crystal  space group  functional  result
rhombohedral LaMgNaO6W  R3, no. 146  r2SCAN  volume of the conventional unit cell (hexagonal axes) 358.8 Å³; number of atoms in the cell 30
orthorhombic Au5Cu4Pd  Cmmm, no. 65  PBEsol  unit cell volume 290.3 Å³; number of formula units Z 2